With r²SCAN, we obtain for trigonal TaNiP8 [P-31c] an incompressibility of 138 GPa.
With r²SCAN, we obtain for monoclinic La2IrGa [P21/m] an incompressibility of 60 GPa.
With GGA-PBEsol, we obtain for V3MoSi2Ge2 [Pmm2] an incompressibility of 181 GPa.
With PET-OMat-S (machine-learned potential), we obtain for Ti2TaV3C4 [C2] an incompressibility of 192 GPa.
Calculations on rock-salt NaCl [Fm-3m] with GGA-PBE yield an incompressibility of 24 GPa. Experiment gives it a bulk modulus of 24 GPa (300 K).
Calculations on monoclinic BaSF [C2/m] with r²SCAN yield an incompressibility of 48 GPa.
With r2SCAN+rVV10, we obtain for BaCaTe2 [R-3m] an incompressibility of 37 GPa.
Calculations on rhombohedral Mg2MnPd4Sb [R-3m] with r²SCAN yield an incompressibility of 120 GPa.
Calculations on cubic BaSrZnTeO6 [F-43m] with LDA+U yield an incompressibility of 149 GPa.
With MACE-MPA-0+D3(BJ) (machine-learned potential), we obtain for orthorhombic InAlS2Se [Cmc21] an incompressibility of 39 GPa.
With GGA-PBEsol, we obtain for cubic Mg4HfSiO8 [F-43m] an incompressibility of 156 GPa.
With r2SCAN+U, we obtain for tetragonal Sr2YMn3O8 [P4/mmm] an incompressibility of 144 GPa.
Calculations on orthorhombic La3S4 [Cmmm] with PET-MAD-S 1.6 (machine-learned potential) yield an incompressibility of 49 GPa. In experiments on La3S4 (I-43d), the bulk modulus is 74 GPa.
With r²SCAN, we obtain for rhombohedral Sc4Co2NiGa [R-3m] an incompressibility of 98 GPa.
With CHGNet 0.3.0 (machine-learned potential), we obtain for monoclinic Cu2AgNi3O6 [C2/m] an incompressibility of 103 GPa.
Calculations on triclinic Ce3(PO4)4 [P-1] with r2SCAN+U yield an incompressibility of 77 GPa.
With r²SCAN, we obtain for orthorhombic CaB2C14 [Cmm2] an incompressibility of 102 GPa.
With r²SCAN, we obtain for orthorhombic Y2NiPt [Amm2] an incompressibility of 95 GPa.
With r²SCAN, we obtain for V5W2Ir [I4/mmm] an incompressibility of 259 GPa.
With r²SCAN, we obtain for tetragonal CoBe2Si [I-4m2] an incompressibility of 188 GPa.
With HSE, we obtain for monoclinic K2Na3H5 [C2/m] an incompressibility of 18 GPa.
With PET-OMAD-S (machine-learned potential), we obtain for rhombohedral Ca2AuN [R3m] an incompressibility of 59 GPa.
Calculations on Cd2TeSe [R3m] with r²SCAN yield an incompressibility of 45 GPa.
Calculations on Nb4Mo2C5 [C2/m] with r²SCAN yield an incompressibility of 244 GPa.
With r²SCAN, we obtain for Mg8Au6Zn [R-3] an incompressibility of 76 GPa.
Calculations on V8CrW3 [C2/m] with GGA-PBEsol yield an incompressibility of 233 GPa.
Calculations on orthorhombic Mg3NiCu2 [Cmmm] with r²SCAN yield an incompressibility of 83 GPa.
Calculations on tetragonal La2Mn3FeSi4 [P-4m2] with r²SCAN yield an incompressibility of 92 GPa.
With r²SCAN, we obtain for monoclinic K2HfF6 [C2/c] an incompressibility of 48 GPa.
Calculations on InMnSn [P4/nmm] with HSE yield an incompressibility of 48 GPa.
With r²SCAN, we obtain for monoclinic B8O [Pm] an incompressibility of 216 GPa.
Calculations on monoclinic BaCu10P4 [C2/m] with r²SCAN yield an incompressibility of 104 GPa.